* As$_2$BaPd$_4$Sb in P4/mmm, tetragonal: r2SCAN meta-GGA ε$_1$ at 633 nm -7.4, absorptive part ε$_2$ of the complex permittivity for 633 nm light 11
* Zr2Zn2Sn in Cmmm: r2SCAN meta-GGA ε$_1$ at 633 nm 0.73, absorptive part ε$_2$ of the complex permittivity for 633 nm light 22